Calculated properties

Cu2P4Sr (No. 70) was studied in r2SCAN meta-GGA, where its interband ε2 at 0.5 eV equals 5.9, its interband ε2 at 0.75 eV equals 6.4, its interband ε2 at 1 eV equals 5.9, its interband ε2 at 1.25 eV equals 5.9, its interband ε2 at 1.5 eV equals 6.2 and its interband ε2 at 2 eV equals 8.0.
VNi8B2 (C2/m) was studied in r2SCAN meta-GGA, where its interband ε2 at 0.5 eV equals 72, its interband ε2 at 0.75 eV equals 53, its interband ε2 at 1 eV equals 52, its interband ε2 at 1.25 eV equals 47, its interband ε2 at 1.5 eV equals 40 and its interband ε2 at 2 eV equals 31.